formula & symmetry & method & result \\
\hline
Gd4CCl6 & Pbam & r2SCAN+rVV10 & largest magnetic moment from the spin density integrated over an atomic sphere 7.07 μ_B; average spin splitting within 1 eV below the valence band maximum 0.002 eV; average spin splitting within 1 eV above the conduction band minimum 0.002 eV; highest degree of spin polarisation of an electric current 8 %; energy change from the most favourable altermagnetic order to the most favourable competing order 0.7 meV per magnetic atom \\
Gd5Ru2O12 & C2/m & r2SCAN meta-GGA & largest magnetic moment from the spin density integrated over an atomic sphere 6.86 μ_B \\
tetragonal BaFeRuAs$_2$ & I-4m2 & r2SCAN meta-GGA & largest magnetic moment from the spin density integrated over an atomic sphere 2.74 μ_B \\
tetragonal Gd$_2$CoGa$_8$ & P4/mmm & r2SCAN meta-GGA & largest magnetic moment from the spin density integrated over an atomic sphere 7.10 μ_B \\
K3Re2OBr10 & I422 & r2SCAN+rVV10 & largest magnetic moment from the spin density integrated over an atomic sphere 0.74 μ_B \\
monoclinic Ag$_3$TiF$_9$ & Cc & r2SCAN meta-GGA & largest magnetic moment from the spin density integrated over an atomic sphere 0.46 μ_B; energy change from the most favourable altermagnetic order to the most favourable competing order -4.5 meV per magnetic atom \\
K2Sc2US6 & C2/m & r2SCAN+rVV10 & largest magnetic moment from the spin density integrated over an atomic sphere 1.88 μ_B \\
monoclinic Mg$_2$CrBr$_6$ & C2/m & r2SCAN+U+rVV10 & largest magnetic moment from the spin density integrated over an atomic sphere 3.58 μ_B \\
BaPdPtO6 & P312 & r2SCAN meta-GGA & largest magnetic moment from the spin density integrated over an atomic sphere 0.45 μ_B \\
RbGdSe4 & P4/nbm & r2SCAN+rVV10 & largest magnetic moment from the spin density integrated over an atomic sphere 7.02 μ_B \\
RbCrP2O7 & P21/c & r2SCAN+U & largest magnetic moment from the spin density integrated over an atomic sphere 2.41 μ_B; energy change from the most favourable altermagnetic order to the most favourable competing order -1.0 meV per magnetic atom \\
cubic AcMn$_3$Cr$_4$O$_{12}$ & Im-3 & r2SCAN+U & largest magnetic moment from the spin density integrated over an atomic sphere 3.39 μ_B \\